* Ag13Ga5 (#6): r2SCAN states at the Fermi level 0.23 per eV per atom
* Ba3Zr2MoO9 (#12): r2SCAN+U hole mass (at 40° from a) 1.8 m_e, hole mass (along b) 7.8 m_e, hole mass (at 40° from the normal to the ab plane) 10 m_e
* Ba3Sb2F (Cmcm): r2SCAN+rVV10 reflectance (450 nm) 29 %, reflectance (550 nm) 30 %, reflectance (633 nm) 24 %, reflectance (650 nm) 23 %
* SmZnSn (#194): r2SCAN (remark: 4f levels left out) theoretical band gap with spin-orbit coupling 0.00 eV
* LiTlCe2Br8 (#10): r2SCAN+U electron mass (along b) 15 m_e
* P4/nmm NdOCl(001) on I-43m Ca4Al6O13(100): r2SCAN+rVV10 with HSE06 band edges (remark: 4f levels left out) valence offset (film less substrate) -0.82 eV, conduction offset (film less substrate) -0.48 eV
* half-Heusler ScPdSb (#216), n-type conduction: HSE06+SOC highest power factor over relaxation time (300 K) 21 ×10¹⁰ W/(m K² s), highest power factor over relaxation time (600 K) 53 ×10¹⁰ W/(m K² s), highest power factor over relaxation time (900 K) 89 ×10¹⁰ W/(m K² s)
* Cu2Ga2STe3 (C2), +2% biaxial strain in the (001) plane, other dimensions held: HSE06 (remark: without LO-TO splitting) top optical phonon 289 cm-1